Computed values

Calculations on orthorhombic BeCdSeTe in I212121, orthorhombic with DFT-LDA yield a unit cell volume of 378.8 Å³ and a number of atoms in the cell of 16.
With DFT (PBE), we obtain for orthorhombic HAlS2 in Pnma, orthorhombic (remark: doubtful: it relaxed to a cell whose proportions differ from the given one's by over 8%) a unit cell volume (16 atoms) of 288.0 Å³ and a volume per atom of 18.00 Å³.